Calculated properties

rhombohedral Ti2Ir3Al2 [R-3m, no. 166]; DFT (r2SCAN); free-carrier plasma frequency: 3.37 eV; root mean square (RMS) electron velocity on the Fermi surface: 4.13 ×10⁵ m/s; λ × ρ0: 19.2 ×10⁻¹⁶ Ω m²; lowest plasma frequency ωp: 3.19 eV; ħω_p (max): 3.46 eV; ρλ along the most favorable axis: 18.8 ×10⁻¹⁶ Ω m²
tetragonal Ni4PdCu4 [I4/mmm, no. 139]; DFT (r2SCAN); free-carrier plasma frequency: 4.08 eV; root mean square (RMS) electron velocity on the Fermi surface: 3.22 ×10⁵ m/s; λ × ρ0: 11.0 ×10⁻¹⁶ Ω m²; lowest plasma frequency ωp: 4.02 eV; ħω_p (max): 4.19 eV; ρλ along the most favorable axis: 10.9 ×10⁻¹⁶ Ω m²
tetragonal Sr2AuAl4Si3 [P-4m2, no. 115]; DFT (r2SCAN); free-carrier plasma frequency: 4.28 eV; root mean square (RMS) electron velocity on the Fermi surface: 7.39 ×10⁵ m/s; λ × ρ0: 22.4 ×10⁻¹⁶ Ω m²; lowest plasma frequency ωp: 1.19 eV; ħω_p (max): 5.17 eV; ρλ along the most favorable axis: 15.5 ×10⁻¹⁶ Ω m²
tetragonal Y5Cu4Ag [P4/mmm, no. 123]; DFT (r2SCAN); free-carrier plasma frequency: 4.88 eV; root mean square (RMS) electron velocity on the Fermi surface: 5.99 ×10⁵ m/s; λ × ρ0: 12.6 ×10⁻¹⁶ Ω m²; lowest plasma frequency ωp: 4.59 eV; ħω_p (max): 5.02 eV; ρλ along the most favorable axis: 11.5 ×10⁻¹⁶ Ω m²
WMo3 [Cm]; DFT (r2SCAN); free-carrier plasma frequency: 6.93 eV; root mean square (RMS) electron velocity on the Fermi surface: 7.60 ×10⁵ m/s; λ × ρ0: 8.73 ×10⁻¹⁶ Ω m²; lowest plasma frequency ωp: 6.89 eV; ħω_p (max): 6.97 eV; ρλ along the most favorable axis: 8.59 ×10⁻¹⁶ Ω m²
orthorhombic La2Pd2Si [Immm, no. 71]; DFT (r2SCAN); free-carrier plasma frequency: 2.66 eV; root mean square (RMS) electron velocity on the Fermi surface: 4.52 ×10⁵ m/s; λ × ρ0: 32.8 ×10⁻¹⁶ Ω m²; lowest plasma frequency ωp: 2.32 eV; ħω_p (max): 2.98 eV; ρλ along the most favorable axis: 28.8 ×10⁻¹⁶ Ω m²
orthorhombic La2RuC [Immm, no. 71]; r2SCAN+rVV10; free-carrier plasma frequency: 3.48 eV; root mean square (RMS) electron velocity on the Fermi surface: 4.01 ×10⁵ m/s; λ × ρ0: 19.3 ×10⁻¹⁶ Ω m²; lowest plasma frequency ωp: 2.23 eV; ħω_p (max): 5.06 eV; ρλ along the most favorable axis: 10.8 ×10⁻¹⁶ Ω m²
Ni5Ag3 [Cmmm]; DFT (r2SCAN); free-carrier plasma frequency: 5.60 eV; root mean square (RMS) electron velocity on the Fermi surface: 4.47 ×10⁵ m/s; λ × ρ0: 9.75 ×10⁻¹⁶ Ω m²; lowest plasma frequency ωp: 5.41 eV; ħω_p (max): 5.81 eV; ρλ along the most favorable axis: 8.71 ×10⁻¹⁶ Ω m²
La2Cu4Ga3Ge [P-4m2]; DFT (r2SCAN); free-carrier plasma frequency: 4.40 eV; root mean square (RMS) electron velocity on the Fermi surface: 5.30 ×10⁵ m/s; λ × ρ0: 14.4 ×10⁻¹⁶ Ω m²; lowest plasma frequency ωp: 3.17 eV; ħω_p (max): 4.90 eV; ρλ along the most favorable axis: 11.8 ×10⁻¹⁶ Ω m²
tetragonal Mg4CuAg3 [P4/mmm, no. 123]; DFT (r2SCAN); free-carrier plasma frequency: 8.08 eV; root mean square (RMS) electron velocity on the Fermi surface: 12.6 ×10⁵ m/s; λ × ρ0: 9.80 ×10⁻¹⁶ Ω m²; lowest plasma frequency ωp: 7.98 eV; ħω_p (max): 8.13 eV; ρλ along the most favorable axis: 9.44 ×10⁻¹⁶ Ω m²
LaPtSi [P213]; DFT (r2SCAN); free-carrier plasma frequency: 1.64 eV; root mean square (RMS) electron velocity on the Fermi surface: 2.24 ×10⁵ m/s; λ × ρ0: 45.0 ×10⁻¹⁶ Ω m²
tetragonal Y2CoGa8 [P4/mmm, no. 123]; DFT (r2SCAN); free-carrier plasma frequency: 5.04 eV; root mean square (RMS) electron velocity on the Fermi surface: 7.16 ×10⁵ m/s; λ × ρ0: 14.8 ×10⁻¹⁶ Ω m²; lowest plasma frequency ωp: 3.30 eV; ħω_p (max): 5.72 eV; ρλ along the most favorable axis: 11.8 ×10⁻¹⁶ Ω m²
hexagonal Y5Ni3 [P6_3/mcm, no. 193]; DFT (r2SCAN); free-carrier plasma frequency: 2.49 eV; root mean square (RMS) electron velocity on the Fermi surface: 2.38 ×10⁵ m/s; λ × ρ0: 19.8 ×10⁻¹⁶ Ω m²; lowest plasma frequency ωp: 2.13 eV; ħω_p (max): 3.08 eV; ρλ along the most favorable axis: 13.0 ×10⁻¹⁶ Ω m²
orthorhombic Y3Au2Ga9 [Immm, no. 71]; DFT (r2SCAN); free-carrier plasma frequency: 4.15 eV; root mean square (RMS) electron velocity on the Fermi surface: 6.72 ×10⁵ m/s; λ × ρ0: 20.5 ×10⁻¹⁶ Ω m²; lowest plasma frequency ωp: 3.27 eV; ħω_p (max): 4.64 eV; ρλ along the most favorable axis: 17.8 ×10⁻¹⁶ Ω m²
tetragonal TiNiPdPt [I-4m2, no. 119]; DFT (r2SCAN); free-carrier plasma frequency: 3.83 eV; root mean square (RMS) electron velocity on the Fermi surface: 3.73 ×10⁵ m/s; λ × ρ0: 14.7 ×10⁻¹⁶ Ω m²; lowest plasma frequency ωp: 3.56 eV; ħω_p (max): 4.31 eV; ρλ along the most favorable axis: 13.5 ×10⁻¹⁶ Ω m²
hexagonal Nb4SnC2S [P-6m2, no. 187]; DFT (r2SCAN); free-carrier plasma frequency: 4.93 eV; root mean square (RMS) electron velocity on the Fermi surface: 6.15 ×10⁵ m/s; λ × ρ0: 13.4 ×10⁻¹⁶ Ω m²; lowest plasma frequency ωp: 3.35 eV; ħω_p (max): 5.55 eV; ρλ along the most favorable axis: 10.5 ×10⁻¹⁶ Ω m²